[r2SCAN+U] Na4NiO6Ru (C2): hole effective mass at 9° from the normal to the bc plane = 6.8 m_0, effective hole mass parallel to b = 12 m_0, effective hole mass along a direction tilted 9° from the c axis = 31 m_0
[r²SCAN] PdHfF6 (P-31c): valence-band hole effective mass within the ab plane = 35 m_0, m_h* along c = 21 m_0
[r²SCAN] Hf2N2O (P1): hole eff. mass (14° from [011]) = 1.3 m_0, hole eff. mass (14° from [110]) = 3.2 m_0, hole eff. mass (5° from [101]) = 7.4 m_0
[r2SCAN+rVV10] BiDy2K3Te6 (C2/m): a-axis hole mass m_h,a = 1.4 m_0, effective hole mass parallel to b = 1.4 m_0, effective hole mass along the ab-plane normal = 4.0 m_0